Simulation summary

crystal; space group; system; functional; result
rhombohedral HfNa3S8Y3; R-3m, no. 166; -; r²SCAN shifted to the HSE06 gap; "ordinary refractive index at 589 nm 2.44; real part of the refractive index for E ∥ c at 589 nm 2.24"
TiVS3; P21/m; -; r2SCAN; largest spin magnetic moment in an atom-centered sphere 1.60 Bohr magnetons
Ta4W3Cr; P4/mmm; -; r2SCAN; "interband part of Im ε(ω) at a photon energy of 3 eV 19; interband part of Im ε(ω) at a photon energy of 5 eV 21"
In2Zr3OF12; R-3m; -; r2SCAN; "conduction-band density-of-states effective mass 21 m₀; effective conduction band density of states (300 K) 2.4e+21 cm⁻³; gap to the next-higher conduction band 0.00 eV; effective hole mass 4.7 m₀; m*_DOS,h 8.9 m₀; VB effective density of states at 300 K 6.7e+20 cm⁻³"
monoclinic CrS6Tl2Zr2; C2/m, no. 12; -; r2SCAN; "distance to the convex hull 26 meV atom⁻¹; E_coh 4.64 eV atom⁻¹; calculated density 5.15 g/cm^3; energy of formation including the spin-orbit interaction -1.268 eV atom⁻¹"
rhombohedral Cs2O3Pb2; R-3m, no. 166; -; LDA; "elastic stiffness c13 6.44 GPa; elastic stiffness c33 48.93 GPa; elastic stiffness c44 8.87 GPa; Poisson's ratio (Voigt–Reuss–Hill average) 0.251; longitudinal sound velocity vl (polycrystalline) 2.675 km s⁻¹; transverse wave speed cT in a polycrystalline solid 1.543 km s⁻¹"
tetragonal Au5RhZn8; I-4, no. 82; -; r2SCAN; "interband part of Im ε(ω) at a photon energy of 0.5 eV 139; interband part of Im ε(ω) at a photon energy of 0.75 eV 79; interband part of Im ε(ω) at a photon energy of 1 eV 48; interband part of Im ε(ω) at a photon energy of 1.25 eV 36; interband part of Im ε(ω) at a photon energy of 1.5 eV 29; interband part of Im ε(ω) at a photon energy of 2 eV 19"
tetragonal La2MgRhSr; P4/mmm, no. 123; -; r2SCAN; N(EF) 0.58 per eV per atom
orthorhombic IrY3; Cmcm, no. 63; pressure: 2 GPa; PBEsol; DOS near EF (about ±0.2 eV) 1.143 states/eV per atom
W6Co6C; Fd-3m; neutral Co vacancy, site 32e at 0.21 0.21 0.21, Co-rich; r2SCAN; "unrelaxed defect formation energy 1.95 eV; change in net magnetisation -1.8 Bohr magnetons"
orthorhombic CsOH·2H2O (100) surface; Pca21, no. 29; OH termination above H and OH, from the bulk band edges; HSE06; E_vac − E_CBM 1.08 eV
monoclinic GeSeTe2Y4; P2/m, no. 10; -; r²SCAN+rVV10; "elastic tensor component C11 125 GPa; elastic tensor component C12 35.0 GPa; elastic tensor component C13 49.7 GPa; elastic tensor component C22 129 GPa; elastic tensor component C23 51.0 GPa; elastic tensor component C33 113 GPa"
Ti6CSe2; C2/m; -; TM; cell volume per atom 14.7 Å^3/atom
cubic Gd3OSc; Pm-3m, no. 221; -; r2SCAN; largest spin magnetic moment in an atom-centered sphere 7.12 Bohr magnetons
Na2CaUCl8; P2/m; -; r²SCAN+U; "distance between the nearest calcium and chlorine atoms 2.62 Å; distance between the nearest uranium and chlorine atoms 2.62 Å; distance between the nearest sodium and chlorine atoms 2.68 Å"
monoclinic BaCe2K3O6; C2/m, no. 12; -; r²SCAN+U; "average atomic basin volume of potassium from Bader analysis 20.1 Å^3; average atomic basin volume of barium from Bader analysis 24.1 Å^3; average atomic basin volume of cerium from Bader analysis 17.4 Å^3; average atomic basin volume of oxygen from Bader analysis 17.0 Å^3"